Computed values

formula & space group & method & result \\
\hline
SrSn2Te3 & P-3m1 & PET-OMat-S (machine-learned potential) & unit cell volume 209.3 Å³; number of formula units Z 1 \\
NaGeP & #160 & SevenNet-l3i5+D3(BJ) (machine-learned potential) & conventional cell volume (hexagonal axes) 186.2 Å³; number of atoms in the cell 9; volume per atom 20.69 Å³ \\